Simulation summary

monoclinic As2O3 (space group P21, monoclinic) | r2SCAN+rVV10 | excess energy of the non-polar reference phase over the polar crystal -4.4 meV atom⁻¹
tetragonal Ga8MnY2 (space group P4/mmm, tetragonal) | DFT (r2SCAN) | electronic density of states at the Fermi level N(EF) 0.32 per eV per atom
half-Heusler NiSnTi, at 600 kelvin | DFT (r2SCAN) | frequency at which the normalised accumulated lattice thermal conductivity for 100 nm crystallites reaches 50% 84 cm-1 | frequency at which the normalised accumulated lattice thermal conductivity for 100 nm crystallites reaches 90% 143 cm-1
monoclinic BeHgTe2 (space group Cm, monoclinic) | r2SCAN and r2SCAN+rVV10 | n for E ∥ (θ = 80° from z, φ = 0° from x) 3.013 | index of refraction for b-polarized light 3.068 | nc 3.181
Pd(001) on Sr-ended SrZrO3(101) (orthorhombic perovskite structure) | r2SCAN+rVV10 | interfacial separation 2.31 Å
hexagonal F6Rb2Th (space group P-62m, hexagonal) | DFT (r2SCAN) | mh* (ab plane) 25 mₑ | effective mass of holes in the c direction 5.3 mₑ
rhombohedral Co2NiV (space group R-3m, rhombohedral) | DFT (r2SCAN) | square root of the per-axis mean-square displacement (MSD) of V at 0 K 0.040 Å | square root of the per-axis mean-square displacement (MSD) of Co at 0 K 0.037 Å | square root of the per-axis mean-square displacement (MSD) of Ni at 0 K 0.039 Å
trigonal F6SrVZn (space group P312, trigonal) | r2SCAN+U (remark: without LO-TO splitting) | highest phonon wavenumber at q = 0 (without LO–TO splitting) 443 cm-1
tetragonal BaCa8 (space group I4/mmm, tetragonal) | DFT (r2SCAN) | electron occupation of the 5p subshell per barium atom 6.0 | occupied Ba 5p band centre relative to EF -14.35 eV
monoclinic C5H6N4O (space group P21, monoclinic) | r2SCAN+rVV10 | stiffness coefficient c46 2.3 GPa
orthorhombic Nb13W3 (space group Amm2, orthorhombic), (010) facet | the study of adsorption in HSE06+D4 (starting from r2SCAN's structures) | ΔE_ads of O (HSE06-D4) -2.64 eV
LaZrNi8B2 (space group P6/mmm) | DFT (r2SCAN) | electron occupation of the 5d subshell per lanthanum atom 2.6 | occupied La 5d band centre relative to EF -2.83 eV | electron occupation of the 4f subshell per lanthanum atom 0.3 | occupied La 4f band centre relative to EF -1.82 eV | electron occupation of the 4d subshell per zirconium atom 2.9 | occupied Zr 4d band centre relative to EF -3.11 eV
orthorhombic B6ClNa2O10Rb (space group P212121, orthorhombic) | DFT (r2SCAN) | mean Rb Bader volume 27.9 Å3 | mean Na Bader volume 9.6 Å3 | mean B Bader volume 1.4 Å3 | mean O Bader volume 15.7 Å3 | mean Cl Bader volume 41.6 Å3
tetragonal AgAuF6Pd (space group P42nm, tetragonal) | r2SCAN + spin-orbit coupling (remark: The undoped crystal's own electrons and holes change the coefficient by 10 μV/K or more up to 10¹⁸ per cm³ at 300 K, up to 10²⁰ at 600 K and up to 10²¹ at 900 K, and the second set's often at heavier doping and lower temperature too. Those values, of which some even have their sign reversed, hang on the gap, and on giving electrons and holes the same relaxation time. r2SCAN usually makes a gap too narrow. HSE06 gives these bands a gap of 1.04 eV; The holes are so heavy that they may hop rather than move in bands, which the calculation assumes) | intrinsic a-axis thermopower at 300 K -557 uV/K | intrinsic a-axis thermopower at 600 K -371 uV/K | intrinsic a-axis thermopower at 900 K -285 uV/K | intrinsic c-axis thermopower at 300 K -303 uV/K | intrinsic c-axis thermopower at 600 K 98 uV/K | intrinsic c-axis thermopower at 900 K 181 uV/K
orthorhombic Sc2Se (space group Cmcm, orthorhombic) | DFT (r2SCAN) | electron–phonon coupling constant λ 0.29 | partial λ of the lowest three phonon branches relative to λ_tot 19 % | superconducting transition temperature 0.00 K | anisotropic Tc 0.00 K | renormalized Sommerfeld coefficient γ0(1 + λep) 6.4 mJ/(K² mol of formula units) | density of states at the Fermi level for both spins 0.70 per eV per atom
tetragonal As2GaIn2Sb (space group I-4m2, tetragonal), Cd_In center, 1/10 substitution | DFT (r2SCAN) | ΔE_sub 0.66 eV